Compound; Symmetry; Theory; Remark; Result
HfSTe; C2/m, monoclinic; r2SCAN+rVV10; -; unit-cell volume (Z = 4) 335.8 Å³
ZrAg3NaS4; P-43m, cubic; r2SCAN+rVV10; -; "unit-cell volume 223.1 Å³; number of atoms in the cell 9"
TaLaBaO5; P21/c, monoclinic; r²SCAN; -; "unit-cell volume 977.3 Å³; number of atoms in the cell 64"
Ca2BaS3; P-3m1, trigonal; GGA-PBEsol; -; "unit-cell volume (6 atoms) 151.9 Å³; volume per atom 25.31 Å³"
SbSBr; Pnma, orthorhombic; PBE+D3(BJ); -; "unit-cell volume (Z = 4) 312.6 Å³; volume per atom 26.05 Å³"
AlRh; P213, cubic; PET-OMat-S (machine-learned potential); -; unit-cell volume (8 atoms) 112.2 Å³
Ti2GeSi3; Amm2, orthorhombic; r²SCAN; -; "unit-cell volume 175.8 Å³; number of formula units Z 2"
2H-MoS2; -; r2SCAN+D4; -; unit-cell volume (6 atoms) 110.0 Å³
AgCo2Sb4; C2/m, monoclinic; GGA-PBEsol; -; unit-cell volume (14 atoms) 274.5 Å³
AlCoRuTa; P4mm, tetragonal; GGA-PBEsol; -; "unit-cell volume 54.51 Å³; number of formula units Z 1"
InRhCa; Pnma, orthorhombic; r²SCAN; -; "unit-cell volume 261.6 Å³; number of formula units Z 4"
AlMn2Sc; P4mm, tetragonal; r²SCAN; -; "unit-cell volume 66.60 Å³; number of atoms in the cell 4"
HgTl2Sb2Te5; P3m1, trigonal; r2SCAN+rVV10; -; unit-cell volume (Z = 1) 337.3 Å³
Rb8I5Br3; R-3m; r2SCAN+rVV10; -; "unit-cell volume (hexagonal axes) 2179 Å³; number of formula units Z 3"
ZrAlCN; R3m, rhombohedral; GGA-PBEsol; -; unit-cell volume (hexagonal axes, Z = 3) 130.0 Å³
In2Ag2MgBa; P-3m1, trigonal; r²SCAN; -; "unit-cell volume 159.8 Å³; number of formula units Z 1; volume per atom 26.63 Å³"
CuCo2VZr2; C2/m, monoclinic; AM05; -; unit-cell volume (Z = 2) 170.0 Å³
GeSi3; P3m1; r²SCAN; -; "unit-cell volume 82.71 Å³; number of formula units Z 1"
V2NbC; Cmcm, orthorhombic; r²SCAN; -; "unit-cell volume 190.1 Å³; number of atoms in the cell 16"
HgNa4As2; R-3m, rhombohedral; PET-OMat-S (machine-learned potential); -; "unit-cell volume (hexagonal axes) 608.7 Å³; number of formula units Z 3; volume per atom 28.98 Å³"
BeSc3N; Pm-3m, cubic; r2SCAN+rVV10; -; "unit-cell volume 81.95 Å³; number of formula units Z 1"
Sc2Al3GaN6; Cm; GGA-PBEsol; -; "unit-cell volume (24 atoms) 229.1 Å³; volume per atom 9.545 Å³"
Ni2CoZr3Si3; P-62m, hexagonal; GGA-PBEsol; -; "unit-cell volume 129.9 Å³; number of atoms in the cell 9"
Zn2ZrLaSb2; P-3m1, trigonal; AM05; doubtful: it relaxed to a cell whose proportions differ from the given one's by over 8%; "unit-cell volume 134.0 Å³; number of atoms in the cell 6"
edgarbaileyite (Hg6Si2O7); -; r²SCAN; -; unit-cell volume (30 atoms) 511.8 Å³
Ni2PtFe; Pmmm, orthorhombic; SevenNet-l3i5 (machine-learned potential); -; unit-cell volume (Z = 1) 49.41 Å³
WHf2; C2/m, monoclinic; GGA-PBEsol; -; unit-cell volume (Z = 4) 231.1 Å³
CoTa2; I4/mcm, tetragonal; HSEsol; -; unit-cell volume (12 atoms) 178.9 Å³
CaSrF5; P4/mmm, tetragonal; r²SCAN; -; "unit-cell volume 91.84 Å³; number of atoms in the cell 7; volume per atom 13.12 Å³"
wurtzite HgS; -; Stillinger-Weber (force field); -; "unit-cell volume 100.5 Å³; number of atoms in the cell 4"
SiC; R3m; GFN1-xTB (tight binding); -; "unit-cell volume (hexagonal axes) 291.4 Å³; number of formula units Z 12"
CdCuPr; P-62m, hexagonal; r²SCAN; -; "unit-cell volume 203.2 Å³; number of atoms in the cell 9"